{"compound": "Hg2AsBr", "space_group": "R-3m, No. 166", "method": "PBE", "unit-cell volume (hexagonal axes, Z = 3) [Å³]": 319.7, "volume per atom [Å³]": 26.64}
{"compound": "TlAgGeSe3", "space_group": "P21/m", "method": "r²SCAN+rVV10", "cell volume (12 atoms) [Å³]": 317.6}
{"compound": "MgCd2Sc6In3", "space_group": "C2/m, No. 12", "method": "PET-MAD-S 1.6 (machine-learned potential)", "unit cell volume (Z = 2) [Å³]": 532.5}
{"compound": "C7H13CoN6", "space_group": "P2_1/m, No. 11", "method": "r²SCAN+rVV10", "unit cell volume (54 atoms) [Å³]": 516.2}